Simulation summary

Crystal  Space group  Method  Remark  Result
NiSn alloyed with Pt at 3 of 10 Ni positions and Zn at 3 of 10 Sn positions  -  r²SCAN  it fails the test of stability  volume change on forming from the elements -5.05 %; heat of formation -0.2834 eV/atom; energy above competing phases 0.1027 eV/atom
trigonal RhAgNaCl6  P-31c, trigonal  r²SCAN  -  energy above hull 60 meV/atom; cohesive energy 2.88 eV/atom; states at Fermi level 0.51 per eV per atom; unenhanced Sommerfeld coefficient 10.80 mJ/(mol K²); density 3.65 g/cm³
cubic NbBaS3  Pm-3m, cubic  PBEsol+DMFT  -  electronic heat capacity coefficient γ 3.955 mJ/(mol K²)
tetragonal Rh6WTa  P4/mmm, tetragonal  r²SCAN  -  energy above hull 16 meV/atom; cohesive energy 6.52 eV/atom; states at Fermi level 0.55 per eV per atom; unenhanced Sommerfeld coefficient 10.32 mJ/(mol K²); density 14.31 g/cm³; formation energy with spin-orbit coupling -0.445 eV/atom